With r2SCAN meta-GGA, we obtain for La2Ta3Si4 [P2_1/c] a mean imaginary part of the interband dielectric function from 800 to 2500 nm of 33.
With r²SCAN+rVV10, we obtain for AuZn(110) [Pm-3m] on a RbCl(100) [Fm-3m] substrate (remark: this method failed a lab check: work of separation) an ideal work of separation of 0.381 J/m2.